Calculated properties

compound	symmetry	theory	imaginary dielectric function ε$_{2}$ (interband only) at 3 eV	imaginary dielectric function ε$_{2}$ (interband only) at 5 eV
Hf$_{6}$C$_{2}$ON$_{3}$	No. 12	r²SCAN	2.5	4.5
PdCsH$_{3}$	No. 194	r²SCAN	0.26	1.6